Simulation summary

B1 CdTe / SCAN / cell volume 223.1 Å³ / number of formula units Z 4
HfPdSi (Pnma) / DFT-PBEsol / cell volume (Z = 4) 188.8 Å³
rhombohedral Bi8Te3 (R-3m) / rev-vdW-DF2 / cell volume (hexagonal axes) 1164 Å³ / number of formula units Z 3
PbHgAsBr (R3m) / DFT-r2SCAN / cell volume (hexagonal axes, 12 atoms) 440.0 Å³